Simulation summary

| Formula | Symmetry | Method | Result |
|---|---|---|---|
| Sb3Se2 | R-3m | HSE06 | conventional cell volume (hexagonal axes, 15 atoms) 417.6 Å³; volume per atom 27.84 Å³ |
| Ag₆Mg | I4/mmm | PBEsol | volume of the conventional unit cell (Z = 2) 236.5 Å³ |
| Ga₃Zn₂Sc | P3̄m1 | r2SCAN | unit-cell volume (24 atoms) 389.8 Å³ |
| Bi3SbS6 | R3 | r2SCAN+rVV10 | volume of the unit cell (hexagonal axes) 816.0 Å³; number of formula units Z 3 |
| Pd₉CoHf₂ | P4/mmm | PBEsol | cell volume (Z = 1) 178.9 Å³ |
| PbZnK₂O₄ | P2/m | r2SCAN | unit-cell volume 113.9 Å³; number of formula units Z 1 |
| ordered Ta₀.₅Nb₀.₅Os₄ | C2 | r2SCAN | conventional cell volume 294.6 Å³; number of atoms in the cell 20 |
| LaYRhCu | Amm2 | r2SCAN | unit-cell volume 182.6 Å³; number of atoms in the cell 8 |
| InAgMgCaSe₄ | I4̄ | TPSSh | volume of the conventional unit cell 474.6 Å³; number of atoms in the cell 16; volume per atom 29.66 Å³ |
| AlGaNP | P3m1 | WC | volume of the conventional unit cell 60.29 Å³; number of formula units Z 1 |
| OsB | P6̄m2 | PET-OMat-S (machine-learned potential) | conventional cell volume 20.97 Å³; number of formula units Z 1 |
| D022 Al₃Ta | - | r2SCAN | volume of the conventional unit cell 125.0 Å³; number of formula units Z 2 |
| CrF₂ | P2₁/c | r2SCAN | unit-cell volume (Z = 2) 78.18 Å³; volume per atom 13.03 Å³ |
| stranskiite (CuZn₂As₂O₈) | - | r2SCAN | cell volume V (Z = 1) 155.9 Å³; volume per atom 11.99 Å³ |
| AlAgPtY₃Mg₃ | P6̄ | MACE-MPA-0 (machine-learned potential) | cell volume (9 atoms) 208.3 Å³ |
| ThRb₂Br₆ | P2₁/c | r2SCAN+rVV10 | cell volume 670.0 Å³; number of formula units Z 2; volume per atom 37.22 Å³ |
| MgCu2-type LaAl₂ | - | PBEsol | unit cell volume 523.7 Å³; number of atoms in the cell 24 |
| Be₁₂Cu₅Y₂ | Cm | PBE | cell volume (38 atoms) 424.8 Å³; volume per atom 11.18 Å³ |
| Cu₂Sr | Fd3̄m | PBEsol | unit cell volume 444.3 Å³; number of formula units Z 8; volume per atom 18.51 Å³ |
| Sr₂N | R3̄m | LDA | unit cell volume (hexagonal axes, 9 atoms) 241.5 Å³; volume per atom 26.83 Å³ |
| GaTaO3 | R3m | r2SCAN | cell volume (hexagonal axes) 192.0 Å³; number of formula units Z 3 |
| FeCoB2 | Pmn21 | PBE | unit cell volume (Z = 2) 62.95 Å³ |
| BiSnAu₂ | P3̄m1 | PBEsol | unit-cell volume (8 atoms) 191.3 Å³ |
| Hf₂SnBaO₆ | Fm3̄m | LDA | volume of the unit cell 547.5 Å³; number of formula units Z 4 |